According to PET-MAD-S 1.6 (machine-learned potential), Y₃Pd₄ (R3̄) has a volume of the conventional unit cell (hexagonal axes) of 869.1 Å³ and a number of formula units Z of 6.